First-principles data

## BiAs$_{2}$S$_{4}$ (P1)
r2SCAN + SOC results
remark: The undoped crystal's own electrons and holes change the coefficient by 10 μV/K or more up to 10¹⁸ per cm³ at 900 K, and the second set's often at heavier doping and lower temperature too. Those values hang on the gap, and on giving electrons and holes the same relaxation time. r2SCAN usually makes a gap too narrow. HSE06 gives these bands a gap of 1.36 eV
electrical conductivity per relaxation time σ/τ of the undoped material at 600 K: 0.00035 ×10¹⁸ per Ω m s
electrical conductivity per relaxation time σ/τ of the undoped material at 900 K: 0.015 ×10¹⁸ per Ω m s

## LiUNpSe4 (Imma)
hybrid DFT (HSE06) results
calculated direct band gap: 1.30 eV

## CaYAgTe$_{3}$ (Cmcm)
TASK results
hole effective mass (harmonic mean over directions): 0.457 m₀

## β-Mg$_{2}$V$_{2}$O$_{7}$(001) on top of trigonal tellurium(10$\bar{1}$0)
r2SCAN+rVV10 results
separation work: 0.27 J m-2
shortest distance across the interface: 2.81 Å
potential step due to the interface dipole: -0.05 eV

## LaAl$_{3}$(BO$_{3}$)$_{4}$ (R32)
DFT (r2SCAN) results
frequency of the strongest IR mode: 1370 cm-1
band strength A of the most intense IR absorption: 3722 km/mol
IR intensity summed over all modes: 18442 km/mol
highest polar longitudinal optical phonon frequency: 1472 cm-1

## Sr$_{2}$Mg (I4/mmm)
DFT (r2SCAN) results
elastic tensor component C$_{11}$: 27.4 GPa
elastic tensor component C$_{12}$: 8.9 GPa
elastic tensor component C$_{13}$: 12.4 GPa
elastic tensor component C$_{33}$: 23.2 GPa
elastic tensor component C$_{44}$: 13.5 GPa
elastic tensor component C$_{66}$: 14.3 GPa

## Zr3NiGe3 (C2/m)
DFT (r2SCAN) results
elastic tensor component C$_{46}$: 2.3 GPa

## MnRuO$_{4}$ (I4$_{1}$md), temperature: 300 K
r2SCAN+U results
lattice contribution to the thermal conductivity along a within one grain of size 100 nm: 14 W m-1 K-1
κ$_{L}$ ∥ b (within one 100 nm grain): 14 W m-1 K-1
single-grain lattice thermal conductivity κ$_{l}$ (c axis, 100 nm grain): 20 W m-1 K-1

## CaGe$_{3}$S$_{4}$ (Pm), under biaxial strain of -2.4% in the (010) plane
rVV10 results
remark: without LO-TO splitting
highest optical phonon frequency at Γ: 281 cm-1

## beta-BeO
r2SCAN+D3(BJ) results
remark: without LO-TO splitting
highest optical phonon frequency at Γ: 1005 cm-1
observed: BeO (bromellite, P63mc): highest zone-centre phonon 1097 cm⁻¹ (Raman)

## LaCoSi$_{2}$ (Cmcm), (100) surface
DFT (r2SCAN) results
work function φ: 3.85 eV

## AgCuO$_{2}$ (C2)
r2SCAN+U results
distance to the convex hull: 36 meV atom⁻¹
theoretical density: 6.75 g/cc

## BaSrO2 (R-3m)
DFT (r2SCAN) results
elongation of the Wulff polyhedron: 1.01
equilibrium morphology flatness: 1
fraction of the Wulff shape covered by the predominant {hkl} family: 100 %
Wulff-averaged surface energy: 0.47 J m-2
sphericity (Wulff construction): 0.81

## Ca(H$_{2}$PO$_{4}$)$_{2}$·H$_{2}$O (P$\bar{1}$)
r2SCAN+rVV10 results
distance to the convex hull: 0.0 meV atom⁻¹
crystal binding energy relative to isolated atoms: 4.66 eV atom⁻¹
theoretical density: 2.29 g/cc
observed: density 2.22 g/cm³ (triclinic, 291 K, relative density)

## WCo$_{8}$ (I4/mmm)
DFT (r2SCAN) results
net magnetization: 1.38 μB per atom

## ordered In$_{0.4}$Ga$_{0.4}$Al$_{0.2}$P (I$\bar{4}$m2)
SCAN+rVV10 results
calculated E$_{g}$ (direct): 1.746 eV

## Cs2TlUCl6 (Pmmn)
r2SCAN+U results
⟨q$_{Bader}$⟩(Cs): 0.90 e
⟨q$_{Bader}$⟩(Tl): 0.77 e
⟨q$_{Bader}$⟩(U): 2.11 e
⟨q$_{Bader}$⟩(Cl): -0.78 e

## RbH$_{2}$PO$_{4}$·H$_{2}$O (P2$_{1}$/c)
DFT (r2SCAN) results
elastic tensor component C$_{11}$: 28.6 GPa
elastic tensor component C$_{12}$: 14.3 GPa
elastic tensor component C$_{13}$: 14.3 GPa
elastic tensor component C$_{22}$: 49.4 GPa
elastic tensor component C$_{23}$: 4.3 GPa
elastic tensor component C$_{33}$: 45.0 GPa

## FeNb4C2S4 (P2/m)
DFT (r2SCAN) results
electric field gradient V$_{zz}$ at Fe: -5.02 ×10²¹ V/m²
Fe quadrupolar asymmetry parameter η$_{Q}$: 0.11

## Ca2In2O5 (I-42m)
HLE16 results
calculated VBM–CBM gap: 2.83 eV

## Sr2Cu2NiO2Se2 (I4/mmm)
MACE-MPA-0 (machine-learned potential) results
remark: doubtful: it relaxed to a cell whose proportions differ from the given one's by over 8%; without LO-TO splitting
highest optical phonon frequency at Γ: 480 cm-1

## cubic zinc aluminate (100) on top of cubic lead titanate (100)
r2SCAN+rVV10 results
separation work: 2.30 J m-2
shortest distance across the interface: 1.87 Å
potential step due to the interface dipole: 1.49 eV

## amorphous Hf$_{0.9}$Al$_{0.1}$O$_{1.95}$/1L tungsten disulfide stack
DFT (r2SCAN) results
remark: a learned potential made the glass; this method failed its lab check
volumetric mass density of the gate dielectric: 8.418 g/cc
electronic contribution to the insulator's dielectric constant: 3.997

## K$_{2}$Ni$_{12}$As$_{7}$ (P$\bar{6}$)
DFT (r2SCAN) results
nearest-neighbour bond length d(Ni–As): 2.26 Å
nearest-neighbour bond length d(K–As): 3.01 Å

## Sr4Sn4O11 (P1)
HSE06 + SOC results
undoped Seebeck coefficient along the best-conducting direction at 900 K: -32 μV K⁻¹
undoped Seebeck coefficient along the second-best conducting direction at 900 K: 105 μV K⁻¹
thermopower S at 900 K (undoped, direction of third-highest electrical conductivity): -784 μV K⁻¹

## Cu2TiSe3 (P21/m)
hybrid DFT (HSE06) results
calculated single-layer band gap: 0.96 eV

## SrCa$_{2}$Zn$_{2}$In$_{2}$ (R$\bar{3}$m)
DFT (r2SCAN) results
modulus of rigidity (G): 25.8 GPa
tensile modulus: 61.9 GPa
Poisson's ratio ν: 0.20
theoretical density: 4.42 g/cc
bulk modulus: 32.6 GPa
universal anisotropy: 0.49

## LiAl(CO3)2 (R-3), temperature: 300, grain: 20
Boltzmann equation in PET-MAD, on a structure that the potential relaxed and DFT didn't results
mean phonon thermal conductivity κ$_{ph}$ at 300 K and 20 nm grain size from the Boltzmann transport equation with a machine-learned interatomic potential: 4.87 W m-1 K-1

## YAuSe$_{2}$ (Pmn2$_{1}$), temperature: 300 K
r2SCAN+rVV10 results
50% thermal conductivity accumulation frequency at 100 nm grain size: 60 cm-1
90% thermal conductivity accumulation frequency at 100 nm grain size: 129 cm-1

## corundum-type In$_{2}$O$_{3}$, (0001) surface, In termination above 3 O, from the bulk band edges
DFT (r2SCAN) results
surface ionization potential (IP): 6.66 eV
observed: In2O3 (Ia-3): surface ionisation energy 8.15 eV

## Na$_{7}$Co$_{2}$O$_{6}$ (Cc)
r2SCAN+U results
magnetisation μ$_{0M}$: 0.055 T

## inverse spinel CoGa$_{2}$O$_{4}$ (Imma)
MS2 results
calculated direct band gap: 0.60 eV